Calculated properties

When Na2NiIO6 (space group P1) (double counting: following, kelvin: 600) is calculated with PBEsol+DMFT at 600 K, paramagnetic, the computed energy gap of the paramagnetic state from dynamical mean-field theory is 0.4 eV, the maximum persistent local magnetic moment along one axis in the paramagnetic state (DMFT) is 1.0 Bohr magnetons and the largest instantaneous local magnetic moment along one axis from DMFT is 1.35 Bohr magnetons. We ran PBEsol+DMFT at 600 K, paramagnetic on LiCr$_{3}$O$_{8}$ (space group C2/m) (double counting: following, kelvin: 600) and found that its computed energy gap of the paramagnetic state from dynamical mean-field theory is 1.5 eV, its maximum persistent local magnetic moment along one axis in the paramagnetic state (DMFT) is 2.8 Bohr magnetons and its largest instantaneous local magnetic moment along one axis from DMFT is 3.01 Bohr magnetons.